Q: What does r2SCAN give for cubic AgPdMg2 (space group #225)?
A: The volume is 16.8 Å^3/atom.

Q: What does r2SCAN+rVV10 give for triclinic C8H8Cl2CuNO2 (space group #2)?
A: The hole effective mass at 11° from [10−1] is 36 mₑ.

Task: estimate the HSE06 result for a neutral cadmium monovacancy (VCd) (site 4 of 6) in rhombohedral HgCd6S6Se (space group #160) (42-atom cell) (remark: doubtful: the moment doesn't fit the electron count, so bands are partly filled on this k-mesh).
Answer: calculated max. energy gap near EF 1.016 eV, calculated energy gap between occupied and unoccupied states 0.000 eV, total spin moment ms of the cell 1 Bohr magnetons and maximum atom-resolved spin moment 0.356 Bohr magnetons

Task: estimate the r2SCAN result for ScInF6 (space group R-3).
Answer: per-atom electron population of the occupied Sc(3d) states 1.0, band center ε_3d − E_VBM of occupied Sc states -1.70 eV, per-atom electron population of the occupied In(5s) states 0.4, band center ε_5s − E_VBM of occupied In states -3.90 eV, per-atom electron population of the occupied In(5p) states 0.5 and band center ε_5p − E_VBM of occupied In states -2.23 eV

Task: estimate the r2SCAN result for BaCr2S4 (space group Pmmn).
Answer: mean-field ordering temperature 128 K and TCW 124 K

Q: What does r2SCAN give for a (100)-oriented tetragonal rutile SnO2 surface (terminated by O over Sn)?
A: The specific surface energy is 1.46 J/m².

Q: What does PBEsol+SOC give for tetragonal CoCdOS (space group #129)?
A: The total magnetic moment per atom is 0.55 μB/atom.

Q: What does r2SCAN give for tetragonal Pt6MnTa (space group #123)?
A: The total DOS at the Fermi energy calculated with SOC is 0.45 per eV per atom and the E_coh with spin-orbit coupling is 5.86 eV atom⁻¹.

Task: estimate the r2SCAN result for tetragonal Au2AgCu2 (space group #127).
Answer: enthalpy of formation 0.00 eV atom⁻¹

Task: estimate the r2SCAN result for a (10-14)-oriented hexagonal BeTiSi surface (space group #194).
Answer: electron work function 4.60 eV

Q: What does r2SCAN+rVV10 give for orthorhombic ZnCaSrSb2 (space group #36) (at 600 K)?
A: The κL along a is 1.3 W/mK, the lattice thermal conductivity along the b axis is 0.87 W/mK and the κL,c is 0.70 W/mK.

Task: estimate the r2SCAN result for a (213)-oriented tetragonal CdAgPd2 surface (space group #139).
Answer: specific surface energy 1.33 J/m²

Task: estimate the r2SCAN with HSE06 band edges result for antisite rubidium on the yttrium sublattice (RbY) in rhombohedral YRbO2 (space group #166) (remark: further charges may be stable).
Answer: (-1/-2) charge transition level above the VBM 1.71 eV and (-1/-2) charge transition level below the CBM 3.45 eV

Q: What does r2SCAN+rVV10 give for orthorhombic SiNF (space group #31)?
A: The mean onsite force constant of the silicon atoms is 664 N/m, the mean onsite force constant of the nitrogen atoms is 491 N/m and the mean onsite force constant of the fluorine atoms is 220 N/m.

Task: estimate the r2SCAN result for La2NiIr4P3 (space group P-4m2).
Answer: volume 16.9 Å^3/atom

Task: estimate the HSE06 result for trigonal YbCdO2H2Br2 (space group #156).
Answer: calculated lowest direct bandgap 0.50 eV

Task: estimate the r2SCAN+rVV10 result for monoclinic PtCoTe4 (space group #12).
Answer: intensity reflection coefficient at 450 nm 54 %, intensity reflection coefficient at 550 nm 59 %, intensity reflection coefficient at 633 nm 56 % and intensity reflection coefficient at 650 nm 56 %

Task: estimate the r2SCAN+rVV10 with HSE06 band edges result for selenium-site nitrogen (NSe) in triclinic ScPSe3S (space group #2) (site 2i at 0.12 0.54 0.79).
Answer: full width at half maximum of the emission band at 300 K for electron capture at charge 0 0.38 eV

Task: estimate the PBEsol result for BaCaCdP2 (space group Cmc21).
Answer: frequency of the lowest Γ-point optical mode (negative values denote imaginary frequencies) 65.85 cm⁻¹

Q: What does r2SCAN give for tetragonal GaPt2BaSi (space group #129)?
A: The free-carrier plasma energy without interband screening is 4.36 eV, the unscreened plasma energy (minimum over polarisation directions) is 2.95 eV, the first (lowest) plasmon energy is 12.54 eV, the −ε1/ε2 at 633 nm is 0.37, the absorptance averaged over the solar spectrum in the opaque limit is 37 % and the daylight transmittance of a 10 nm film is 33 %.

Q: What does r2SCAN+rVV10 give for Ag2NiVSe4 (space group P-42m)?
A: The electric field gradient Vzz at Ag is -5.14 ×10²¹ V/m², the asymmetry parameter of the electric field gradient at Ag is 0.80, the electric field gradient Vzz at Ni is -13.9 ×10²¹ V/m², the asymmetry parameter of the electric field gradient at Ni is 0.29, the magnitude of the Ni quadrupole coupling constant is 54.3 MHz and the highest-frequency Ni NQR line is 27.5 MHz.

Task: estimate the r2SCAN result for tetragonal In2CuAsS2 (space group #119).
Answer: λ at the reflectance dip 660 nm and dip reflectance 25 %

Q: What does PBEsol give for monoclinic SnLi2MgSe3Te (space group #8)?
A: The volume is 26.6 Å^3/atom.

Q: What does HSE06 give for monoclinic BaAg2K2Cl6 (space group #12)?
A: The calculated lowest direct bandgap is 4.56 eV and the calculated energy gap including spin-orbit interaction is 4.42 eV.